Simulation summary

| formula | space group | system | experiment | functional | remark | energy of formation [eV per atom] |
|---|---|---|---|---|---|---|
| rhombohedral AlCr₃Mn₂S₈ | R3̄m | - | - | PBEsol | - | -0.77 |
| rhombohedral Al₄Co₂Cu | R3̄m | - | - | MACE-MPA-0 (machine-learned potential) | - | -0.42 |
| monoclinic AsRuSb | P2₁/c | - | - | OFR2 | doubtful: it includes the strain energy of another functional's geometry | -0.33 |
| rhombohedral Cs₃Dy₃HfS₈ | R3̄m | - | - | r²SCAN+rVV10 | - | -2.12 |
| orthorhombic CsMgPuTe₃ | Cmcm | - | - | r²SCAN+rVV10 | - | -1.34 |
| tetragonal AgGa₂LaZn | I4̄m2 | - | - | PBEsol | - | -0.50 |
| orthorhombic Ba₃CF₇O₃Sc | Pnma | spin-unpolarized | - | HSE06+D3 | - | -3.61 |
| monoclinic MgNiO₆Y₂ | P2₁/c | - | - | r²SCAN+U | - | -2.85 |
| chalcopyrite AgGaS₂ | I4̄2d | - | formation enthalpy -302.8 kJ/mol, or -0.7846 eV/atom (298 K, EMF) | r2SCAN | - | -0.63 |
| tetragonal PbSe₂Sr₂Te | I4/mmm | - | - | r²SCAN+rVV10 | - | -1.71 |
| orthorhombic AsCd₂I | Pna2₁ | - | - | r2SCAN | - | -0.40 |
| tetragonal CoNbRuSi₂ | I4̄m2 | - | - | r2SCAN | - | -0.45 |
| tetragonal AsNbSi | P4/nmm | - | - | PET-OMat-S (machine-learned potential) | - | -0.59 |
| trigonal AgCu₈Sc₃ | P3m1 | - | - | r2SCAN | - | -0.22 |
| orthorhombic LaNd₂O₄PrSe₃ | Amm2 | - | - | r2SCAN | - | -3.04 |
| In32AsP31 | P-43m | - | - | r²SCAN+rVV10 | - | -0.35 |
| RbNaHgF6 | P312 | - | - | PET-MAD-S 1.6 (machine-learned potential) | - | -1.92 |
| rhombohedral Au₂Ti₃Zr₃ | R32 | - | - | rev-vdW-DF2 | doubtful: it includes the strain energy of another functional's geometry | -0.39 |
| cubic Ti₃V | Fm3̄m | - | - | LDA | - | 0.10 |
| tetragonal Cu₃NS₄ | I4̄2m | - | - | BEEF-vdW | - | 0.22 |
| monoclinic Ca₂NbO₆Ru | P2₁/m | - | - | r2SCAN | - | -2.68 |
| Sn2ZnBi2 | I4/mmm | - | - | PET-OMat-S (machine-learned potential) | - | 0.24 |
| monoclinic B₄Fe₉Ir₃ | Pm | - | - | r2SCAN | - | -0.19 |
| Hf2Ta2CN3 | Pmmm | - | - | LAK | doubtful: it includes the strain energy of another functional's geometry | -1.28 |